Calculated properties

[PET-MAD-S 1.6 (machine-learned potential)] RbIn3 [I-4m2, no. 119]: unit cell volume (Z = 6) = 819.6 Å³
[r2SCAN+rVV10] Ni2Si [Pnma, no. 62]: unit cell volume (Z = 4) = 126.8 Å³
[MACE-MPA-0 (machine-learned potential)] IrAl5 [Pmmm]: unit cell volume (Z = 1) = 90.24 Å³
[PET-OMat-S (machine-learned potential)] Mo2C [Pbcn]: unit cell volume = 149.9 Å³, number of atoms in the cell = 12
[r2SCAN+rVV10] SnSb4Te7 [P-3m1, no. 164]: unit cell volume (12 atoms) = 391.1 Å³
[PET-OMat-S (machine-learned potential)] ZrTi2NiSi4 [Pmm2, no. 25]: unit cell volume (Z = 1) = 120.9 Å³
[PET-OMAD-S (machine-learned potential)] β-NaFeO2-type ZnGeN2: unit cell volume (Z = 4) = 181.1 Å³, volume per atom = 11.32 Å³
[r2SCAN+rVV10] InTa3Si6N12 [P-62m, no. 189]: unit cell volume = 272.6 Å³, number of formula units Z = 1
[r²SCAN] ZrVZn [P-4m2]: unit cell volume (Z = 4) = 201.4 Å³
[r²SCAN] LuTaO4 [P21]: unit cell volume (Z = 2) = 135.0 Å³, volume per atom = 11.25 Å³
[r²SCAN] barium monoferrite (BaFe2S4) [I4/m, no. 87]: unit cell volume (Z = 2) = 320.0 Å³
[MS2] PbGe4Si [P3m1, no. 156]: unit cell volume (Z = 1) = 150.2 Å³
[PBE] Li6Hf2S7 [C2/c, no. 15]: unit cell volume (60 atoms) = 1115 Å³
[PET-OMat-S (machine-learned potential)] ScSi2NbO8 [I-4m2]: unit cell volume = 257.7 Å³, number of atoms in the cell = 24
[r²SCAN] PbNbF6 [C2/m, no. 12]: unit cell volume (16 atoms) = 317.0 Å³, volume per atom = 19.81 Å³
[PET-MAD-S 1.6 (machine-learned potential)] LaPS [Pnma]: unit cell volume (24 atoms) = 567.7 Å³
[r2SCANh] MnFeNbO6 [R3, no. 146]: unit cell volume (hexagonal axes) = 302.4 Å³, number of formula units Z = 3, volume per atom = 11.20 Å³
[Stillinger-Weber (force field)] wurtzite ZnTe [P63mc]: unit cell volume (4 atoms) = 113.5 Å³
[HSE06] Ti3Mo2Al [P4/mmm]: unit cell volume = 95.68 Å³, number of atoms in the cell = 6
[r²SCAN] Ba3Au2O6 [C2/m, no. 12]: unit cell volume = 460.7 Å³, number of formula units Z = 2, volume per atom = 20.94 Å³
[r²SCAN] Rh2Pt8Sn [C2/m, no. 12]: unit cell volume (22 atoms) = 339.5 Å³
[rSCAN] TaNb2B6 [R-3m]: unit cell volume (hexagonal axes, Z = 3) = 247.8 Å³
[r²SCAN] cubic CaSiO3 perovskite [Pm-3m]: unit cell volume (Z = 1) = 45.68 Å³
[r²SCAN] Ag5AuF6 [C2/m, no. 12]: unit cell volume (24 atoms) = 358.8 Å³, volume per atom = 14.95 Å³
[r2SCAN+rVV10] PtIn [Pm-3m]: unit cell volume (Z = 1) = 34.90 Å³
[PBEsol] YLa [P-3m1, no. 164]: unit cell volume = 131.4 Å³, number of formula units Z = 2
[r²SCAN] AgS2 [Pa-3, no. 205]: unit cell volume = 237.4 Å³, number of formula units Z = 4
[PBEsol] Ir3Pd3Pt4H2 [Pmm2, no. 25]: unit cell volume (Z = 1) = 152.6 Å³, volume per atom = 12.72 Å³
[PBEsol] FeCo2Cd [P4/mmm, no. 123]: unit cell volume = 50.84 Å³, number of formula units Z = 1
[r²SCAN] Be3B7N7Te3 [P1, no. 1]: unit cell volume (Z = 4) = 1110 Å³
[r²SCAN] Pb2TiNbO6 [P4/mmm, no. 123]: unit cell volume = 128.3 Å³, number of formula units Z = 1, volume per atom = 12.83 Å³
[HSEsol] montebrasite (LiAl(PO4)(OH)): unit cell volume = 157.7 Å³, number of atoms in the cell = 18